| crystal | symmetry | system | method | remark | result | measured |
|---|---|---|---|---|---|---|
| TiNi₂Ge | Fm3̄m, #225 | - | DFT (r2SCAN) | - | interband ε2 (0.5 eV) 21; interband ε2 (0.75 eV) 21; interband ε2 (1 eV) 28; interband ε2 (1.25 eV) 19; interband ε2 (1.5 eV) 12; interband ε2 (2 eV) 17 | - |
| BAs(110) covered by Ir(111) | - | - | r²SCAN+rVV10 | this method failed its lab check | work of separation 3.01 J/m²; work of adhesion (at most twice the metal's surface energy) 3.01 J/m²; contact angle 88 degrees | - |
| AlZn₂Co₅B₂ | P4/mbm, #127 | - | DFT (r2SCAN) | - | absorption of a small sphere in water (400 to 700 nm) 20 μm²/μm³; absorption of a small sphere in water (700 to 1350 nm) 6.3 μm²/μm³ | - |
| Pt₂VTa₅ | P4̄m2, #115 | Cu substituting for Pt, substituted fraction x = 1/8 | DFT-PBEsol | - | density of states within about 0.4 eV of the Fermi level 1.020 states/eV per atom; spin polarisation near the Fermi level 1.50 %; net spin moment of the cell 0.709 μB; largest spin moment on one atom 0.173 μB | - |
| FeV₆Ge | Pm3̄, #200 | - | DFT (r2SCAN) | - | states at the Fermi level per eV per atom of its element (V 3d) 1.08; states at the Fermi level per eV per atom of its element (Fe 3d) 0.48; states at the Fermi level per eV per atom of its element (Ge 4s) 0.028; states at the Fermi level per eV per atom of its element (Ge 4p) 0.15 | - |
| PtCuO₂ | Pmna, #53 | - | r²SCAN+U | - | nearest neighbours (Cu–O) 1.97 Å; nearest neighbours (Pt–O) 2.02 Å | - |
| MnSc₂Si₂ | P4/mbm, #127 | - | DFT (r2SCAN) | - | log moment slope with log volume 0.87; hydrostatic bulk modulus 96.0 GPa | - |
| lead sulfide | Pnma, #62 | - | r²SCAN+rVV10 and r²SCAN | - | strongest infrared line 99 cm-1; strongest infrared line's intensity 637 km/mol; total infrared intensity 1536 km/mol; highest polar longitudinal frequency 259 cm-1 | PbS (cubic, Fm-3m): zone-centre LO phonon = 212 cm⁻¹ |
| β-YF3-type samarium fluoride | - | conduction-band electrons | hybrid DFT (HSE06) | - | Seebeck coefficient at 600 K (doping 1e+18 per cm³) -755 μV/K; Seebeck coefficient at 600 K (doping 1e+19 per cm³) -557 μV/K; Seebeck coefficient at 600 K (doping 1e+20 per cm³) -360 μV/K; Seebeck coefficient at 600 K (doping 1e+21 per cm³) -172 μV/K | - |
| InCu₂Sr₅ | I4/mcm, #140 | - | DFT (r2SCAN) | - | unscreened plasma energy of free electrons 2.09 eV; lowest plasmon 9.35 eV; plasmonic quality −ε1/ε2 at 633 nm 0.60; sunlight absorbed by an opaque piece 39 %; daylight through a 10 nm film 43 %; width of hyperbolic range 0.00 eV | - |
| VTa₉O₂₅ | I4̄, #82 | W substituting for Ta, on the 2a site, fractional coordinates 0, 0, 0 | hybrid DFT (HSE06) | further charges may be stable | transition level above valence band (+1/0) 3.11 eV; transition level below conduction band (+1/0) 0.94 eV | - |
| GaRh₂Mn | Fm3̄m, #225 | - | DFT (r2SCAN) | - | density of states within about 0.4 eV of the Fermi level 0.578 states/eV per atom; spin polarisation near the Fermi level 59.24 %; largest spin moment on one atom 3.849 μB | - |
| Ni₂CoLa₈ | C2/m, #12 | - | DFT (r2SCAN) | - | bulk modulus 26 GPa | - |
| Zr₂N₂Se | P6₃/mmc, #194 | N antisite on the Se site, under the most favorable growth conditions for the defect | r²SCAN with HSE06 band edges | - | formation energy with Fermi level at valence band top (charge 0) 2.93 eV; formation energy with Fermi level at valence band top (charge -1) 2.94 eV | - |
| Rh₂Ni₃Co₂ | C2/m, #12 | - | DFT (r2SCAN) | - | plasma frequency 4.42 eV; rms Fermi velocity 2.96 ×10⁵ m/s; resistivity times mean free path 9.54 ×10⁻¹⁶ Ω m²; lowest plasma frequency 4.34 eV; highest plasma frequency 4.50 eV; resistivity times mean free path along best axis 9.12 ×10⁻¹⁶ Ω m² | - |
| Ta₆Fe₂Ba₃O₂₁ | C2/c, #15 | - | hybrid DFT (HSE06) | - | calculated band gap 3.72 eV | - |
| Pt₃Te₈ | R3̄, #148 | - | r²SCAN+rVV10 | - | states at the Fermi level 0.51 per eV per atom | - |
| Ba3Lu4O9 | R32 | - | DFT (r2SCAN) | - | largest longitudinal e 0.08 C/m²; largest longitudinal d 0.4 pC/N; largest shear d 4.0 pC/N; size of hydrostatic d 0.0 pC/N; largest longitudinal g 2.3 mV m/N; largest thickness coupling k2 0.0 % | - |
| SnAl₂Zn₂ | I4/mmm, #139 | - | DFT (r2SCAN) | - | interband ε2 (0.5 eV) 110; interband ε2 (0.75 eV) 82; interband ε2 (1 eV) 55; interband ε2 (1.25 eV) 49; interband ε2 (1.5 eV) 44; interband ε2 (2 eV) 36 | - |
| TaHfLaO₆ | P3̄1c, #163 | - | DFT (r2SCAN) | - | mean Bader charge (La) 2.30 e; mean Bader charge (Hf) 2.69 e; mean Bader charge (Ta) 3.01 e; mean Bader charge (O) -1.33 e | - |
| RhCoTa₄ | P4/mcc, #124 | - | DFT (r2SCAN) | - | electrons per atom (filled shells, Ta 5d) 4.0; band centre from the Fermi level (filled shells, Ta 5d) -2.22 eV; electrons per atom (filled shells, Co 3d) 7.8; band centre from the Fermi level (filled shells, Co 3d) -2.30 eV; electrons per atom (filled shells, Rh 4d) 8.2; band centre from the Fermi level (filled shells, Rh 4d) -3.57 eV | - |
| Mo impurity on the Ni site at the interface between NiSi₀.₅Ge₀.₅(010) and Si₀.₅Ge₀.₅(001) | - | 1.62 × 10¹⁴ atoms per square centimeter | hybrid DFT (HSE06) | an idealized interface; the same calculation in r2SCAN failed its lab check | energy relative to the main interface site (in place of Ni, in the second atomic layer of NiSi0.5Ge0.5) 0.00 eV; energy relative to the main interface site (in place of Ni, in the interior of NiSi0.5Ge0.5) 0.30 eV | - |
| GeAsSe | C2/m | electrons | HSE06 + SOC | - | Seebeck coefficient at 600 K (doping 1e+18 per cm³) -631 μV/K; Seebeck coefficient at 600 K (doping 1e+19 per cm³) -434 μV/K; Seebeck coefficient at 600 K (doping 1e+20 per cm³) -243 μV/K; Seebeck coefficient at 600 K (doping 1e+21 per cm³) -82 μV/K | - |
| CuYP₂Se₆ | P3̄1c, #163 | - | HSE06+D3(BJ) | - | calculated smallest direct gap 1.929 eV | - |
| bixbyite indium oxide | Ia3̄, #206 | structure relaxed at the r²SCAN level | hybrid DFT (HSE06) | on the structure from r²SCAN | electronic permittivity 4.04 | electronic permittivity = 4.5 |
| Sn₂InMg₅ | Immm, #71 | - | DFT (r2SCAN) | - | field gradient Vzz (In) -10.3 ×10²¹ V/m²; field gradient's asymmetry (In) 0.93; quadrupole coupling size (In) 192 MHz; highest NQR line (In) 29.6 MHz; field gradient Vzz (Sn) 17.1 ×10²¹ V/m²; field gradient's asymmetry (Sn) 0.82 | - |
| NaAs₃O₄I₂ | Amm2, #38 | at 8 GPa | r²SCAN+D3(BJ) | - | hole mass (harmonic mean over directions) 0.552 m_e | - |
| BCBF | Cm, #8 | hole transport | r²SCAN + SOC | - | Seebeck coefficient at 600 K (doping 1e+18 per cm³) 719 μV/K; Seebeck coefficient at 600 K (doping 1e+19 per cm³) 520 μV/K; Seebeck coefficient at 600 K (doping 1e+20 per cm³) 321 μV/K; Seebeck coefficient at 600 K (doping 1e+21 per cm³) 117 μV/K | - |
| AuPd₂Mn₂ | C2/m, #12 | - | DFT (r2SCAN) | - | sizes of spin moments (with spin-orbit coupling, Mn) 4.12 μB | - |
| a-O₀.₆Ga₀.₄ | - | interstitial Cl atom, average over sites | hybrid DFT (HSE06) | this method missed its lab check; a learned potential made the glass | vertical level above valence band (charge 0 to -1) 3.21 eV; vertical level below conduction band (charge 0 to -1) 0.54 eV | - |
| NaKSe₆At₂ | R3, #146 | - | r²SCAN+D3(BJ)-ATM+SOC | doubtful: it includes the strain energy of another functional's geometry | formation energy -0.23 eV/atom | - |
| P-3m1 PtSe2(0001) on P-3m1 MgBr2(0001), fit 2 | - | - | r²SCAN+rVV10 | this method failed a lab check: work of separation | work of separation 0.203 J/m² | - |